According to GGA-PBEsol, a neutral boron-on-selenium antisite defect (5-fold site) in Hf3BSe3 (P2_1/m, #11) (28-atom simulation cell, with respect to the elemental phases) has a formation energy of 4.2 eV.
At the r2SCAN+rVV10 level, a neutral vacant nitrogen site in Ca4AsNTe (Cmcm, #63) (N-rich limit) shows a formation energy of 3.4 eV.
According to r²SCAN, a neutral vacant cadmium site in YCdInS4 (Imma, #74) (Cd-rich limit) has a formation energy of 4.4 eV.
At the r2SCAN+U level, a neutral vacant nickel site in La2NiO3F2 (Cccm, #66) (Ni-rich limit) shows a formation energy of 3.0 eV.
At the HSE level, a neutral molybdenum-on-silver antisite defect in Mo5RuAgAl (Pmm2, #25) (32-atom simulation cell, with respect to the elemental phases) (remark: doubtful: it includes the strain energy of another functional's geometry) shows a formation energy of -1.3 eV.
According to r²SCAN, neutral hydrogen in an interstitial position in Sc2Pt9Zn (P4/mmm, #123) (24-atom simulation cell, with respect to the elemental phases) has a formation energy of 0.4 eV.
According to r²SCAN, a neutral Sc vacancy in MgScZr2N4 (Imma) (Sc-rich) has a formation energy of 4.5 eV.
According to r²SCAN, a neutral vacant oxygen site in Gd2Ge2O7 (gadolinium pyrogermanate) (P1, #1) (O-rich limit) has a formation energy of 3.3 eV.
At the r²SCAN level, a neutral vacant phosphorus site in SrRuP (P4/nmm, #129) (24-atom simulation cell, with respect to the elemental phases) shows a formation energy of 5.0 eV.
At the r²SCAN level, a neutral Cu vacancy in ZrPtCu4 (F-43m) (Cu-rich) shows a formation energy of 1.0 eV.
At the SevenNet-l3i5 (machine-learned potential) level, a neutral vacant hydrogen site in CeRuSiH (P4/nmm, #129) (32-atom simulation cell, with respect to the elemental phases) shows a formation energy of 0.9 eV.
At the HSE level, a neutral vacant zinc site in Sc3Zn2Ga (P-3m1, #164) (36-atom simulation cell, with respect to the elemental phases) (remark: doubtful: it includes the strain energy of another functional's geometry) shows a formation energy of 1.6 eV.
At the vdW-DF-cx level, a neutral yttrium-on-silver antisite defect (6-fold site) in YAg5 (F-43m, #216) (silver-rich, 24 atoms/cell) (remark: doubtful: it includes the strain energy of another functional's geometry) shows a formation energy of 1.2 eV.
At the r²SCAN level, a neutral Ag vacancy in Ag2Zn5Al (I4/mmm) (32-atom cell, from the pure elements) shows a formation energy of 0.3 eV.
According to GGA-PBEsol, a neutral antimony-on-phosphorus antisite defect in ordered AlP0.2As0.4Sb0.4 (R3m, #160) (70-atom simulation cell, with respect to the elemental phases) has a formation energy of 0.6 eV.
At the r²SCAN level, a neutral hafnium-on-zirconium antisite defect in ordered Hf0.5Zr0.5Au (P4mm, #99) (32-atom simulation cell, with respect to the elemental phases) shows a formation energy of 0.1 eV.
According to r2SCAN+rVV10, a neutral vacant potassium site in K3InP2 (Ibam, #72) (4a site (0, 0, 0.25), K-rich conditions) has a formation energy of 1.8 eV.
According to r²SCAN, a neutral vacant oxygen site in ordered LiTa0.5Nb0.5O3 (P4mm, #99) (1a site (0, 0, 0.71), O-rich conditions) (remark: Another defect let the crystal relax to a form that is 6 meV per atom lower, so the crystal is unstable at 0 K, and these numbers are for the undistorted form) has a formation energy of 4.6 eV.
According to DFT-LDA, a neutral vacant antimony site (site 3 of 5) in ordered Ga0.4Al0.6P0.5Sb0.5 (P1, #1) (40-atom simulation cell, with respect to the elemental phases) (remark: doubtful: it includes the strain energy of another functional's geometry) has a formation energy of 3.3 eV.
According to r²SCAN, a neutral palladium-on-iron antisite defect in FePd7 (Fm-3m, #225) (iron-rich, 32 atoms/cell) has a formation energy of 0.3 eV.
According to r2SCAN+rVV10, a neutral O interstitial in Rb4IrO4 (I4/m) (36-atom cell, from the pure elements) (remark: not the ground state; doubtful: it includes the strain energy of another functional's geometry) has a formation energy of -0.8 eV.
According to r2SCAN+SOC, a neutral vacant cadmium site in MgCdZn4Te6 (P3m1, #156) (48-atom simulation cell, with respect to the elemental phases) (remark: doubtful: it includes the strain energy of another functional's geometry) has a formation energy of 2.2 eV.
According to r²SCAN, a neutral vacant scandium site in Sc6IrTe2 (P-62m, #189) (3f site (0.39, 0, 0), under Sc-rich conditions) has a formation energy of 1.0 eV.
According to r²SCAN, a neutral vacant copper site in Ba2CuGa3Al4 (P-4m2, #115) (Cu-rich limit) has a formation energy of 0.3 eV.
According to r²SCAN, a neutral vacant tantalum site in aeschynite-type calcium metatantalate (Ta-rich limit) has a formation energy of 15.6 eV.
According to r²SCAN, a neutral vacant gallium site in ordered AgGa0.5Al0.5O2 (P-3m1, #164) (Ga-rich limit) has a formation energy of 8.7 eV.
At the HSE level, a neutral zinc-on-magnesium antisite defect (site 1 of 3) in Mg5ZnO6 (P4/mmm, #123) (48-atom simulation cell, with respect to the elemental phases) shows a formation energy of 2.7 eV.
According to r²SCAN, a neutral vacant molybdenum site in tetragonal strontium molybdate (Mo-rich limit) has a formation energy of 12.8 eV.
According to revTPSS, a neutral Rh-on-Sb antisite in RhGaSb (F-43m) (24-atom cell, from the pure elements) (remark: doubtful: it includes the strain energy of another functional's geometry) has a formation energy of 1.4 eV.
At the r2SCAN+D4 level, a neutral vacant cesium site in CsBC4N4 (I4_1/a, #88) (40-atom simulation cell, with respect to the elemental phases) shows a formation energy of 7.9 eV.
According to r²SCAN, a neutral vacant oxygen site in Sr2Sc2O5 (C2/m, #12) (4i site at (0.15, 0, 0.55), O-rich conditions) (remark: Another defect let the crystal relax to a form that is 4 meV per atom lower, so the crystal is unstable at 0 K, and these numbers are for the undistorted form) has a formation energy of 6.6 eV.
At the rev-vdW-DF2 level, a neutral S vacancy (site 3 of 7) in W3SnS7Se (P3m1) (36-atom cell, from the pure elements) (remark: doubtful: it includes the strain energy of another functional's geometry) shows a formation energy of -1.4 eV.